Calculated properties

CaI₂ [P4₂/mnm]
functional: r²SCAN
unit cell volume: 257.6 Å³
number of formula units Z: 2

trigonal Te [P3₁21]
functional: PBE+D3(BJ)
unit cell volume: 96.40 Å³
number of atoms in the cell: 3

C₂Mg₆O₇Ti₃ [P3̄m1]
functional: r²SCAN
unit cell volume: 172.8 Å³
number of formula units Z: 1

CK₄N₄Si [C2/m]
functional: r²SCAN
unit cell volume: 399.9 Å³
number of formula units Z: 2
volume per atom: 19.99 Å³

Cu3VS2Te2 [Cmm2]
functional: PET-OMat-S (machine-learned potential)
unit cell volume (16 atoms): 363.6 Å³

SrCaTe2 [P4/mmm]
functional: PET-OMat-S (machine-learned potential)
unit cell volume: 142.0 Å³
number of atoms in the cell: 4

BeOs₂SiV₄ [C2]
functional: r²SCAN
unit cell volume: 400.3 Å³
number of formula units Z: 4

KMg₂NaP₂ [P4mm]
functional: r²SCAN
unit cell volume (6 atoms): 139.8 Å³

Co₆Ge₆Ti [P6/mmm]
functional: MACE-MPA-0 (machine-learned potential)
unit cell volume (Z = 1): 170.9 Å³

Li₂O₄W [I4̄2d]
functional: PBE0
unit cell volume: 355.6 Å³
number of formula units Z: 4

KLiTe₂ [P6₃/mmc]
functional: GGA-PBE
unit cell volume: 286.5 Å³
number of formula units Z: 2
volume per atom: 35.81 Å³

C₃NbTi₂ [Pnma]
functional: r²SCAN
unit cell volume: 252.7 Å³
number of atoms in the cell: 24

Ge₂MnVZr₂ [P4̄m2]
functional: GGA-PBEsol
remark: doubtful
unit cell volume: 96.80 Å³
number of formula units Z: 1

GaInPSb [Cm]
functional: GGA-PBEsol
unit cell volume (16 atoms): 428.8 Å³

NbSi₄W [I4₁/amd]
functional: r²SCAN
unit cell volume: 335.5 Å³
number of atoms in the cell: 24

Pb7CuZr8O24 [P1]
functional: B3LYP
unit cell volume (Z = 1): 603.6 Å³

PtTe [R3̄m]
functional: GGA-PBEsol
unit cell volume (hexagonal axes, 12 atoms): 269.9 Å³
volume per atom: 22.49 Å³

AgAu₃Cr₂Pt₂ [Fmmm]
functional: GGA-PBEsol
unit cell volume (32 atoms): 500.9 Å³

tetragonal InSe₂Tl
functional: GGA-PBEsol
unit cell volume: 431.4 Å³
number of formula units Z: 4

MgPbYZn₂ [I4̄m2]
functional: MACE-MPA-0 (machine-learned potential)
unit cell volume (Z = 2): 221.6 Å³

6H-H₃MgRb
functional: r²SCAN
unit cell volume (Z = 6): 428.1 Å³

Na₂Se [Fdd2]
functional: PBEsol+D3
unit cell volume: 566.9 Å³
number of formula units Z: 8

Ge3Sn3Se4Te2 [C2/m]
functional: PET-OMAD-S (machine-learned potential)
unit cell volume (24 atoms): 614.4 Å³

CdNi2Ga [P4/mmm]
functional: HSE06
unit cell volume (4 atoms): 53.74 Å³

MgSe [I-43m]
functional: PET-MAD-S 1.6 (machine-learned potential)
unit cell volume (Z = 8): 531.3 Å³
volume per atom: 33.21 Å³

β-Ti
functional: r2SCAN+rVV10
unit cell volume: 35.43 Å³
number of atoms in the cell: 2
volume per atom: 17.72 Å³

Ba10Ni5O17 [C2/m]
functional: r²SCAN
unit cell volume: 1029 Å³
number of atoms in the cell: 64
volume per atom: 16.08 Å³

NiO₆Ta₂ [P1̄]
functional: GGA-PBEsol
unit cell volume (Z = 3): 328.2 Å³

La4NiPdSn8 [Cm]
functional: GGA-PBEsol
unit cell volume (28 atoms): 722.1 Å³
volume per atom: 25.79 Å³

Ni₂O₄Si [Pnma]
functional: r2SCAN+U
unit cell volume: 284.2 Å³
number of atoms in the cell: 28

HoLi₃Se₆Tb₂ [C2/m]
functional: r²SCAN
unit cell volume: 556.3 Å³
number of formula units Z: 2

BrFrI₂Rb₂ [Cm]
functional: GGA-PBEsol
unit cell volume (24 atoms): 1169 Å³
volume per atom: 48.69 Å³